Ba2MgAsP (space group Cmc21)
functional: r²SCAN+rVV10 and r²SCAN
k²_max (thickness-shear mode): 4.7 %
maximum effective transverse piezoelectric coefficient e31,f: 0.51 C m⁻²
maximum piezoelectric energy-harvesting figure of merit (FOM): 1.9 GPa

Gd3ZnAlS7 (space group P63)
functional: r²SCAN and HSE06
k²_max (thickness-shear mode): 4.9 %
maximum effective transverse piezoelectric coefficient e31,f: 0.50 C m⁻²
maximum piezoelectric energy-harvesting figure of merit (FOM): 1.9 GPa